First-principles data

tetragonal Co4PdPt4 (I4/mmm); r2SCAN; bare conduction-electron plasma energy Ep 5.52 eV; minimum Drude plasma frequency over polarization directions 5.33 eV; lowest plasmon energy 22.49 eV; negative of the ratio of the real to the imaginary part of the permittivity at 633 nm 0.70; solar absorptance at zero transmittance 26 %; daylight transmittance of a 10 nm film 17 %
PtSe4 (P21/c); r²SCAN+rVV10; bare conduction-electron plasma energy Ep 1.60 eV; minimum Drude plasma frequency over polarization directions 1.40 eV; solar absorptance at zero transmittance 56 %; daylight transmittance of a 10 nm film 22 %; hyperbolic window width 0.00 eV; average interband ε₂ between 800 and 2500 nm 11
tetragonal Sc4Ir3Pd (P4/mmm); r2SCAN; bare conduction-electron plasma energy Ep 4.45 eV; minimum Drude plasma frequency over polarization directions 3.11 eV; lowest plasmon energy 11.57 eV; negative of the ratio of the real to the imaginary part of the permittivity at 633 nm 0.62; solar absorptance at zero transmittance 39 %; daylight transmittance of a 10 nm film 40 %
tetragonal Rh5PtGa4 (P4/mmm); r2SCAN; bare conduction-electron plasma energy Ep 4.05 eV; minimum Drude plasma frequency over polarization directions 2.60 eV; lowest plasmon energy 19.54 eV; negative of the ratio of the real to the imaginary part of the permittivity at 633 nm 0.05; solar absorptance at zero transmittance 41 %; daylight transmittance of a 10 nm film 24 %
CoGaGe (P4/nmm); r2SCAN; bare conduction-electron plasma energy Ep 4.11 eV; minimum Drude plasma frequency over polarization directions 2.87 eV; lowest plasmon energy 17.98 eV; solar absorptance at zero transmittance 53 %; daylight transmittance of a 10 nm film 29 %; hyperbolic window width 0.00 eV
La2Ni4CuSn3 (P-4m2); r2SCAN; bare conduction-electron plasma energy Ep 3.75 eV; minimum Drude plasma frequency over polarization directions 2.85 eV; lowest plasmon energy 13.20 eV; negative of the ratio of the real to the imaginary part of the permittivity at 633 nm 0.26; solar absorptance at zero transmittance 44 %; daylight transmittance of a 10 nm film 36 %
orthorhombic AgIn (Pmmn); r2SCAN; bare conduction-electron plasma energy Ep 7.21 eV; minimum Drude plasma frequency over polarization directions 6.34 eV; lowest plasmon energy 9.78 eV; negative of the ratio of the real to the imaginary part of the permittivity at 633 nm 1.2; solar absorptance at zero transmittance 19 %; daylight transmittance of a 10 nm film 18 %
rhombohedral La8SnSb3Te4 (R-3m); r²SCAN+rVV10; bare conduction-electron plasma energy Ep 3.50 eV; lowest plasmon energy 1.00 eV; width Δ(ħω) of the transparency band above the plasmon 0.06 eV; solar absorptance at zero transmittance 65 %; daylight transmittance of a 10 nm film 45 %; hyperbolic window width 0.00 eV
rhombohedral LaNiRhZn (R3m); r2SCAN; bare conduction-electron plasma energy Ep 4.49 eV; minimum Drude plasma frequency over polarization directions 3.13 eV; lowest plasmon energy 11.46 eV; negative of the ratio of the real to the imaginary part of the permittivity at 633 nm 0.07; solar absorptance at zero transmittance 42 %; daylight transmittance of a 10 nm film 23 %
orthorhombic RuIBr2 (Amm2); r²SCAN+rVV10; bare conduction-electron plasma energy Ep 0.63 eV; minimum Drude plasma frequency over polarization directions 0.56 eV; lowest plasmon energy 4.17 eV; width Δ(ħω) of the transparency band above the plasmon 0.00 eV; solar absorptance at zero transmittance 73 %; daylight transmittance of a 10 nm film 56 %
orthorhombic Ca3In3Ga8 (Immm); r2SCAN; bare conduction-electron plasma energy Ep 4.96 eV; minimum Drude plasma frequency over polarization directions 3.83 eV; lowest plasmon energy 12.67 eV; negative of the ratio of the real to the imaginary part of the permittivity at 633 nm 0.23; solar absorptance at zero transmittance 31 %; daylight transmittance of a 10 nm film 15 %
CaSc3Cu8 (P3m1); r2SCAN; bare conduction-electron plasma energy Ep 3.73 eV; minimum Drude plasma frequency over polarization directions 3.38 eV; lowest plasmon energy 12.07 eV; negative of the ratio of the real to the imaginary part of the permittivity at 633 nm 0.60; solar absorptance at zero transmittance 35 %; daylight transmittance of a 10 nm film 34 %
tetragonal Pd9BiSb2 (P4/mmm); r2SCAN; bare conduction-electron plasma energy Ep 4.32 eV; minimum Drude plasma frequency over polarization directions 4.10 eV; lowest plasmon energy 13.99 eV; negative of the ratio of the real to the imaginary part of the permittivity at 633 nm 0.24; solar absorptance at zero transmittance 39 %; daylight transmittance of a 10 nm film 17 %
tetragonal Cu5AlGe (P4/mmm); r2SCAN; bare conduction-electron plasma energy Ep 8.04 eV; minimum Drude plasma frequency over polarization directions 7.60 eV; lowest plasmon energy 15.50 eV; negative of the ratio of the real to the imaginary part of the permittivity at 633 nm 1.7; solar absorptance at zero transmittance 24 %; daylight transmittance of a 10 nm film 40 %
orthorhombic Hf3Cu4Si4 (Immm); r2SCAN; bare conduction-electron plasma energy Ep 3.92 eV; minimum Drude plasma frequency over polarization directions 3.75 eV; lowest plasmon energy 18.24 eV; solar absorptance at zero transmittance 48 %; daylight transmittance of a 10 nm film 25 %; hyperbolic window width 0.00 eV
tetragonal Sr2Pt3InGe4 (P-4m2); r2SCAN; bare conduction-electron plasma energy Ep 4.82 eV; minimum Drude plasma frequency over polarization directions 3.79 eV; lowest plasmon energy 13.49 eV; negative of the ratio of the real to the imaginary part of the permittivity at 633 nm 0.17; solar absorptance at zero transmittance 42 %; daylight transmittance of a 10 nm film 32 %
tetragonal HfTa2Ga4 (I4/mmm); r2SCAN; bare conduction-electron plasma energy Ep 2.82 eV; minimum Drude plasma frequency over polarization directions 2.66 eV; lowest plasmon energy 17.26 eV; solar absorptance at zero transmittance 45 %; daylight transmittance of a 10 nm film 25 %; hyperbolic window width 0.00 eV
tetragonal Cu9Au2Zn (P4/mmm); r2SCAN; bare conduction-electron plasma energy Ep 8.08 eV; minimum Drude plasma frequency over polarization directions 8.03 eV; negative of the ratio of the real to the imaginary part of the permittivity at 633 nm 1.8; solar absorptance at zero transmittance 19 %; daylight transmittance of a 10 nm film 43 %; hyperbolic window width 0.00 eV
tetragonal Sr2Ag4InAl3 (P-4m2); r2SCAN; bare conduction-electron plasma energy Ep 5.29 eV; minimum Drude plasma frequency over polarization directions 4.03 eV; lowest plasmon energy 9.71 eV; negative of the ratio of the real to the imaginary part of the permittivity at 633 nm 1.1; solar absorptance at zero transmittance 27 %; daylight transmittance of a 10 nm film 36 %
Ba3Pd7Au2 (R-3m); r2SCAN; bare conduction-electron plasma energy Ep 1.70 eV; lowest plasmon energy 22.67 eV; solar absorptance at zero transmittance 48 %; daylight transmittance of a 10 nm film 25 %; hyperbolic window width 0.00 eV; average interband ε₂ between 800 and 2500 nm 23
rhombohedral Fe3Co (R-3m); r2SCAN; bare conduction-electron plasma energy Ep 6.35 eV; minimum Drude plasma frequency over polarization directions 6.24 eV; lowest plasmon energy 7.05 eV; negative of the ratio of the real to the imaginary part of the permittivity at 633 nm 0.04; solar absorptance at zero transmittance 37 %; daylight transmittance of a 10 nm film 23 %
orthorhombic Pd5Au6In (Cmmm); r2SCAN; bare conduction-electron plasma energy Ep 5.77 eV; minimum Drude plasma frequency over polarization directions 5.67 eV; negative of the ratio of the real to the imaginary part of the permittivity at 633 nm 0.53; solar absorptance at zero transmittance 33 %; daylight transmittance of a 10 nm film 31 %; hyperbolic window width 0.00 eV
cubic Ti8ON7 (Fm-3m); r2SCAN; bare conduction-electron plasma energy Ep 4.57 eV; lowest plasmon energy 3.12 eV; width Δ(ħω) of the transparency band above the plasmon 0.00 eV; negative of the ratio of the real to the imaginary part of the permittivity at 633 nm 1.9; solar absorptance at zero transmittance 27 %; daylight transmittance of a 10 nm film 50 %
tetragonal Y5Bi4P (I4/m); r²SCAN+rVV10; bare conduction-electron plasma energy Ep 2.20 eV; lowest plasmon energy 15.09 eV; solar absorptance at zero transmittance 60 %; daylight transmittance of a 10 nm film 34 %; hyperbolic window width 0.00 eV; average interband ε₂ between 800 and 2500 nm 9.5
rhombohedral Ti12Nb6Ir (R-3); r2SCAN; bare conduction-electron plasma energy Ep 1.77 eV; minimum Drude plasma frequency over polarization directions 1.52 eV; lowest plasmon energy 19.40 eV; negative of the ratio of the real to the imaginary part of the permittivity at 633 nm 0.19; solar absorptance at zero transmittance 35 %; daylight transmittance of a 10 nm film 15 %
tetragonal Ti4AgAu (P4/mmm); r2SCAN; bare conduction-electron plasma energy Ep 3.67 eV; lowest plasmon energy 12.25 eV; negative of the ratio of the real to the imaginary part of the permittivity at 633 nm 0.05; solar absorptance at zero transmittance 40 %; daylight transmittance of a 10 nm film 16 %; hyperbolic window width 0.00 eV
monoclinic Y2W2C3 (C2/m); r2SCAN; bare conduction-electron plasma energy Ep 2.91 eV; minimum Drude plasma frequency over polarization directions 2.41 eV; lowest plasmon energy 18.78 eV; solar absorptance at zero transmittance 52 %; daylight transmittance of a 10 nm film 34 %; hyperbolic window width 0.00 eV
tetragonal La2Pt4AuAl3 (P-4m2); r2SCAN; bare conduction-electron plasma energy Ep 3.81 eV; minimum Drude plasma frequency over polarization directions 3.11 eV; lowest plasmon energy 13.08 eV; negative of the ratio of the real to the imaginary part of the permittivity at 633 nm 0.38; solar absorptance at zero transmittance 39 %; daylight transmittance of a 10 nm film 36 %
orthorhombic BaCuZn3 (Cmcm); r2SCAN; bare conduction-electron plasma energy Ep 4.19 eV; minimum Drude plasma frequency over polarization directions 4.11 eV; lowest plasmon energy 11.00 eV; negative of the ratio of the real to the imaginary part of the permittivity at 633 nm 0.51; solar absorptance at zero transmittance 33 %; daylight transmittance of a 10 nm film 25 %
tetragonal Ta2Tc (I4/mmm); r2SCAN; bare conduction-electron plasma energy Ep 5.77 eV; minimum Drude plasma frequency over polarization directions 4.41 eV; lowest plasmon energy 15.20 eV; solar absorptance at zero transmittance 42 %; daylight transmittance of a 10 nm film 14 %; hyperbolic window width 0.00 eV
trigonal diyttrium carbide (Y2C) (P-3m1); r²SCAN+rVV10; bare conduction-electron plasma energy Ep 1.54 eV; minimum Drude plasma frequency over polarization directions 1.26 eV; lowest plasmon energy 12.13 eV; solar absorptance at zero transmittance 63 %; daylight transmittance of a 10 nm film 48 %; hyperbolic window width 0.00 eV
tetragonal La2MnZnN (P4/mmm); r2SCAN; bare conduction-electron plasma energy Ep 2.78 eV; minimum Drude plasma frequency over polarization directions 2.46 eV; lowest plasmon energy 11.91 eV; negative of the ratio of the real to the imaginary part of the permittivity at 633 nm 0.21; solar absorptance at zero transmittance 42 %; daylight transmittance of a 10 nm film 31 %